First-principles data

| Formula | Symmetry | Method | Result |
|---|---|---|---|
| Li₂NiGe₃ | #194 | r²SCAN | fraction of incident solar radiation absorbed by a flat surface 35 %; localized surface plasmon resonance quality factor −ε_1/ε_2 at 250 nm 0.51; power reflection coefficient at 250 nm 54 %; light transmittance τ_v of a layer of thickness 10 nm under daylight illumination 19 %; reflectance contrast between polarisations at 250 nm 9 points; middle principal plasma frequency normalised by the highest 1 |
| Ti4CCl4 | P-3m1 | r²SCAN | fraction of incident solar radiation absorbed by a flat surface 62 %; localized surface plasmon resonance quality factor −ε_1/ε_2 at 633 nm 0.00; power reflection coefficient at 633 nm 34 %; light transmittance τ_v of a layer of thickness 10 nm under daylight illumination 39 % |
| Hf3InC | Pm-3m | r²SCAN | fraction of incident solar radiation absorbed by a flat surface 53 %; localized surface plasmon resonance quality factor −ε_1/ε_2 at 633 nm 0.00; power reflection coefficient at 633 nm 41 %; light transmittance τ_v of a layer of thickness 10 nm under daylight illumination 27 % |
| Na₃Li₂Bi₄ | #139 | r2SCAN+rVV10 | fraction of incident solar radiation absorbed by a flat surface 28 %; localized surface plasmon resonance quality factor −ε_1/ε_2 at 555 nm 5.78; power reflection coefficient at 555 nm 72 %; reflectance contrast between polarisations at 555 nm 72 points |